RuRh (P4/mmm, #123) | PET-OMAD-S (machine-learned potential) | isotropic shear modulus μ (Hill approximation): 200.8 GPa | polycrystalline Young's modulus (Hill): 492.2 GPa | highest Γ-point phonon frequency of the simulation cell: 203.7 cm-1 | alloy formation energy referenced to the Fm-3m phases of rhodium and ruthenium: 17.22 meV/atom | Poisson's ratio (Voigt–Reuss–Hill average): 0.226 | longitudinal sound velocity vl (polycrystalline): 6.697 km/s